Calculated properties

| Compound | Space group | Case | Theory | Result | expt. |
|---|---|---|---|---|---|
| (10-10)-oriented Rb3Sb2Br9 surface | P-3m1 | 2 Br termination above RbSbBr, 2 Br and RbSbBr, from the bulk band edges | HSE06 | surface electron affinity (EA) 3.37 eV | - |
| PdAuH | R3m | - | r²SCAN | density 13.91 g/cc; crystal binding energy relative to isolated atoms 3.34 eV/atom; electronic density of states at the Fermi level N(EF) 0.24 per eV per atom | - |
| Cr | Im-3m | (311) surface, 5.5 Å film | PBEsol | surface energy σ 3.99 J m-2 | Cr (bcc, Im-3m): mean surface energy 2.2 J/m² |
| (110)-oriented Na4Ga3Ge3O12Br sodalite surface | - | half a plane of Na2O2Br termination above GaGe | r²SCAN | surface energy σ 0.72 J m-2 | - |
| Li2VF4 | Imma | - | r²SCAN+U | first-neighbor distance r(Li–F) 1.90 angstrom; first-neighbor distance r(V–F) 2.06 angstrom | - |
| CuNi2TeO6 | P1 | - | r²SCAN+U | electric field gradient Vzz at Cu -23.7 ×10²¹ V/m²; Cu quadrupolar asymmetry parameter ηQ 0.23; Cu NQCC (absolute value) 126 MHz; highest Cu NQR frequency 63.5 MHz; electric field gradient Vzz at Te -7.10 ×10²¹ V/m²; Te quadrupolar asymmetry parameter ηQ 0.09 | - |
| Mg2Pd4AuTe | R-3m | - | r²SCAN | E_f -0.50 eV/atom | - |
| BaCu3Zn2 | P6/mmm | - | r²SCAN | avg. Bader vol. (Ba) 24.9 Å³; avg. Bader vol. (Cu) 17.0 Å³; avg. Bader vol. (Zn) 15.6 Å³ | - |